Within r²SCAN+rVV10, a (110)-oriented triclinic K2Zn(NH2)4 surface (#2) is found to have a VBM depth below vacuum of 3.82 eV.
tetragonal Ta2ZnGa2Al3 (#115) was studied in r²SCAN, where its atomic volume equals 15.4 Å3/atom.
rhombohedral ScCr(BO3)2 (#148) (temperature: 300, mass of: Sc, mass: 96.0) was studied in Boltzmann equation in the hybrid HSE06, with Sc's mass set to 96 (remark: without scattering by spins), where its direction-averaged lattice thermal conductivity κ_lat at 300 K from the HSE06 phonon BTE with one element's atomic mass altered equals 17.46 W/(m·K), its largest principal value of the HSE06 BTE lattice thermal conductivity tensor at 300 K after mass substitution on one element equals 18.83 W/(m·K), its smallest principal value of the HSE06 BTE lattice thermal conductivity tensor at 300 K with the mass of one element artificially altered equals 14.72 W/(m·K), its κ_L,max/κ_L,min at 300 K (HSE06 phonon BTE, mass of one element altered) equals 1.28, its directionally averaged lattice thermal conductivity of the isotopically pure crystal at 300 K from the Boltzmann transport equation using HSE06, with an altered atomic mass for one element equals 17.64 W/(m·K) and its lattice thermal conductivity along the a axis at 300 K from the Boltzmann transport equation using HSE06, with the mass of one element altered equals 18.83 W/(m·K).
Within r²SCAN, hexagonal Zr2Ta3Si (#194) is found to have an atomic volume of 19.2 Å3/atom.
monoclinic KSb(CO3)2 (#15) was studied in r²SCAN, where its carbon 2p occupation number per atom equals 1.4, its band center ε_2p − E_VBM of occupied C states equals -5.73 eV, its oxygen 2p occupation number per atom equals 4.8 and its band center ε_2p − E_VBM of occupied O states equals -3.11 eV.
monoclinic La2NiGeO6 (#12) was studied in r²SCAN+U, where its energy above the convex hull equals 0.0 meV/atom and its calculated density equals 7.13 g/cm^3.
Within PET-OMat-S (machine-learned potential), Mn2Hf3Si4 (C2/m) is found to have a shear modulus (VRH average) of 83.15 GPa, a Young's modulus (Voigt–Reuss–Hill average) of 213.3 GPa, a Poisson's ratio (Hill) of 0.282, a speed of sound (longitudinal, polycrystalline) of 5.484 km s⁻¹, a polycrystalline transverse sound velocity of 3.020 km s⁻¹ and a Debye temperature derived from elastic moduli of 403.4 K.
SO2 (Aea2) was studied in B1WC, where its calculated min. direct gap equals 5.007 eV.